First-principles data

1. EuPdGe (P2_1/c): r²SCAN Eu 5d partial density of states at the Fermi level per eV per Eu atom 0.29, Eu 4f partial density of states at the Fermi level per eV per Eu atom 0.57, Pd 4d partial density of states at the Fermi level per eV per Pd atom 0.18, Ge 4s partial density of states at the Fermi level per eV per Ge atom 0.028, Ge 4p partial density of states at the Fermi level per eV per Ge atom 0.35
2. CaMgGeO4 (Pnma), at 600 K: r²SCAN lattice thermal conductivity κ_L 3.4 W/m-K, lattice thermal conductivity κ_l in the absence of isotopic disorder 3.5 W/m-K, κ_L at 100 nm grain size 2.8 W/m-K, lattice heat diffusivity 1.2 mm²/s, volumetric heat capacity at constant volume 2.98 MJ/(m³ K), mode-heat-capacity-weighted average anharmonic linewidth as a percentage of frequency 3.8
3. L12 TiNi3: GGA-PBEsol calculated band gap E_g 0.00 eV
4. FeIrSb6 (C2/m): r2SCAN+rVV10 ⟨q_Bader⟩(Fe) 0.06 e, ⟨q_Bader⟩(Ir) -0.89 e, ⟨q_Bader⟩(Sb) 0.14 e